DFT results

r2SCAN+rVV10 predicts that the (010) surface plane of Cs3S8TlW2 in Pc (against: water) has a surface semilocal ionisation energy of 5.81 eV and a surface semilocal electron affinity of 3.51 eV.